formula; space group; system; method; result
BaB2S4; Cc; positive charge carriers (holes); HSE06 + SOC; "Seebeck coefficient at 300 K (doping 1e+18 per cm³) 694 μV/K; Seebeck coefficient at 300 K (doping 1e+19 per cm³) 496 μV/K; Seebeck coefficient at 300 K (doping 1e+20 per cm³) 304 μV/K; Seebeck coefficient at 300 K (doping 1e+21 per cm³) 135 μV/K"
RbCuO; I4/mmm; -; DFT (r2SCAN); "electron Frohlich coupling 2.47; electron polaron binding 56 meV; electron polaron mass 0.90 m_e; hole Frohlich coupling 10.9; mean longitudinal polar phonon 22 meV"